Computed values

compound, space group, case, method, remark, result
monoclinic Br1 Cd2 F1 O1, #12, -, r²SCAN, -, avg. Bader vol. (Cd) 16.4 Å^3; avg. Bader vol. (O) 15.1 Å^3; avg. Bader vol. (Br) 31.2 Å^3; avg. Bader vol. (F) 12.9 Å^3
orthorhombic B4 Ti1 V1, #71, -, r²SCAN, -, CIE 1976 lightness 79; a* 0.00; b* 3; C* 3
CaZnO2, P3121, -, r²SCAN, signs depend on the cell's orientation, frequency-doubling coefficient d11 2.11 pm/V
Mo3Te2S4, P3m1, electrons, HSE06 with spin–orbit coupling, -, Seebeck coefficient α for a doping density of 1e+18/cm³ at 300 K 4 μV K⁻¹; Seebeck coefficient α for a doping density of 1e+19/cm³ at 300 K 4 μV K⁻¹; Seebeck coefficient α for a doping density of 1e+20/cm³ at 300 K 5 μV K⁻¹; Seebeck coefficient α for a doping density of 1e+21/cm³ at 300 K -20 μV K⁻¹
rhombohedral S1 Zn1, #160, +4.5% biaxial (0001) strain at constant perpendicular cell length, r²SCAN, -, lowest Γ-point phonon frequency excluding acoustic modes (imaginary reported as negative) 59.25 1/cm
Sr2Cu4Sb3As, P-4m2, -, r²SCAN, -, avg. Bader vol. (Sr) 19.1 Å^3; avg. Bader vol. (Cu) 16.1 Å^3; avg. Bader vol. (Sb) 29.2 Å^3; avg. Bader vol. (As) 24.3 Å^3
anatase-type SnO2, -, -, G0W0@r2SCAN (with r2SCAN's spin-orbit coupling added), -, calculated E_g^dir (G0W0+SOC) 4.40 eV; calculated offset of the smallest direct gap above the band gap in G0W0 with SOC 0.47 eV
Mg5PtIn, P4/mmm, -, r²SCAN, -, shear modulus μ 32.8 GPa; Young's modulus (Y) 82.7 GPa; Poisson's ratio ν 0.26; ρ_calc 4.88 g/cm³; bulk modulus B 56.9 GPa; universal anisotropy index A^U 0.83